First-principles data

Q: What does MS-B86bl give for CuFe$_2$Ca$_3$O$_6$ in C2/m, monoclinic (remark: another spin order may be lower)?
A: The total spin moment per formula unit is 6.97 μB.

Task: estimate the LDA result for Pt$_3$Ru in R$\bar{3}$m, rhombohedral.
Answer: total spin moment per formula unit 0.00 μB

Task: estimate the r2SCAN result for Ba2Yb(BO3)2Cl in P21/m.
Answer: total spin moment per formula unit 1.00 μB

Q: What does r2SCAN+rVV10 give for W$_3$SeF$_{16}$ in P1, triclinic?
A: The total spin moment per formula unit is 0.00 μB.

Task: estimate the r2SCAN result for Mg$_6$La$_5$Ca in Cmmm, orthorhombic.
Answer: total spin moment per formula unit 0.38 μB

Q: What does PBE+U give for GdBSiO$_5$ in P3$_1$21, trigonal (remark: another spin order may be lower)?
A: The total spin moment per formula unit is 7.00 μB.

Task: estimate the r2SCAN result for CrNiBaS$_3$ in Cmcm, orthorhombic.
Answer: total spin moment per formula unit 2.00 μB

Q: What does rSCAN give for Mn$_2$SrBaO$_6$ in P4/mmm, tetragonal (remark: not the ground state)?
A: The total spin moment per formula unit is 6.23 μB.

Task: estimate the r2SCAN+rVV10 result for MnLu$_2$O$_2$I$_4$ in P$\bar{4}$m2, tetragonal.
Answer: total spin moment per formula unit 0.00 μB

Task: estimate the r2SCAN+U result for Mg2TaWO6 in R3.
Answer: total spin moment per formula unit 0.00 μB

Q: What does r2SCAN give for Nb$_2$HfO$_5$ in Immm, orthorhombic?
A: The total spin moment per formula unit is 0.00 μB.

Task: estimate the PBE result for MnNi2GaSn in Pnma.
Answer: total spin moment per formula unit 0.00 μB

Task: estimate the r2SCAN result for PbLiP in P6$_3$mc, hexagonal.
Answer: total spin moment per formula unit 0.00 μB

Q: What does HSE06 give for TaDyO$_4$ in P2/c, monoclinic (remark: 4f moments left out)?
A: The total spin moment per formula unit is 0.00 μB.

Task: estimate the r2SCAN result for Ta$_2$Hf$_2$Y$_3$LaN$_{10}$ in Pm, monoclinic.
Answer: total spin moment per formula unit 0.00 μB

Task: estimate the r2SCAN+U result for VCoCuO$_4$ in Cmcm, orthorhombic (remark: the magnetic order is undecided).
Answer: total spin moment per formula unit 3.00 μB

Task: estimate the r2SCAN+U result for NbCu$_7$Lu$_{24}$O$_{48}$ in P1, triclinic (remark: the magnetic order is undecided).
Answer: total spin moment per formula unit 2.00 μB

Task: estimate the PBE result for MoTiHf in P4$_1$22, tetragonal.
Answer: total spin moment per formula unit 0.00 μB

Task: estimate the r2SCAN result for Bi$_6$PbS$_4$ in R$\bar{3}$m, rhombohedral.
Answer: total spin moment per formula unit 0.00 μB

Q: What does r2SCAN+D4 give for LaSiC$_6$ in P$\bar{1}$, triclinic?
A: The total spin moment per formula unit is 0.00 μB.

Q: What does PBE give for MnCaSi in P4/nmm, tetragonal (remark: other calculations of this phase find no net moment)?
A: The total spin moment per formula unit is 1.98 μB.

Task: estimate the r2SCAN result for Ga$_8$Co$_2$Mn in Cmmm, orthorhombic (remark: the magnetic order is undecided).
Answer: total spin moment per formula unit 0.00 μB

Task: estimate the PBEsol result for GaCo$_3$ in Fm$\bar{3}$m, cubic (remark: doubtful).
Answer: total spin moment per formula unit 3.99 μB

Q: What does r2SCAN give for Rh2Th3B2N3 in I4/mmm?
A: The total spin moment per formula unit is 0.00 μB.